First-principles data

Ga4P3As [Amm2, No. 38] / GFN1-xTB (tight binding) / unit cell volume: 365.3 Å³ / number of atoms in the cell: 16
Fe6Co5Ni [Pmmm, No. 47] / DFT-PBEsol / unit cell volume: 131.6 Å³ / number of atoms in the cell: 12